According to r2SCAN meta-GGA, Ca₂MgCu₃ [#166] has a unscreened plasma energy of free electrons of 5.30 eV, a least unscreened plasma energy over polarisations of 5.24 eV, a lowest plasmon of 10.62 eV, a plasmonic quality −ε1/ε2 at 633 nm of 2.4, a sunlight absorbed by an opaque piece of 22 % and a daylight through a 10 nm film of 53 %.
According to r2SCAN meta-GGA, Hf₃Ge₂ [#127] has a unscreened plasma energy of free electrons of 3.45 eV, a least unscreened plasma energy over polarisations of 3.28 eV, a lowest plasmon of 18.68 eV, a sunlight absorbed by an opaque piece of 49 %, a daylight through a 10 nm film of 27 % and a width of hyperbolic range of 0.00 eV.
At the r2SCAN meta-GGA level, TiCrAg [#129] shows a unscreened plasma energy of free electrons of 2.53 eV, a least unscreened plasma energy over polarisations of 1.38 eV, a lowest plasmon of 10.24 eV, a plasmonic quality −ε1/ε2 at 633 nm of 0.12, a sunlight absorbed by an opaque piece of 40 % and a daylight through a 10 nm film of 19 %.
According to r2SCAN meta-GGA, Co₃B [#62] has a unscreened plasma energy of free electrons of 3.09 eV, a least unscreened plasma energy over polarisations of 2.91 eV, a plasmonic quality −ε1/ε2 at 633 nm of 0.21, a sunlight absorbed by an opaque piece of 36 %, a daylight through a 10 nm film of 19 % and a mean interband ε2 from 800 to 2500 nm of 59.
According to r2SCAN meta-GGA, Sr₂Ir₃Sn [#166] has a unscreened plasma energy of free electrons of 3.59 eV, a least unscreened plasma energy over polarisations of 3.36 eV, a lowest plasmon of 12.60 eV, a plasmonic quality −ε1/ε2 at 633 nm of 0.70, a sunlight absorbed by an opaque piece of 35 % and a daylight through a 10 nm film of 29 %.
At the r2SCAN meta-GGA level, LaIr3Si2 [P6/mmm] shows a unscreened plasma energy of free electrons of 5.65 eV, a least unscreened plasma energy over polarisations of 3.34 eV, a lowest plasmon of 16.79 eV, a sunlight absorbed by an opaque piece of 40 %, a daylight through a 10 nm film of 27 % and a width of hyperbolic range of 0.00 eV.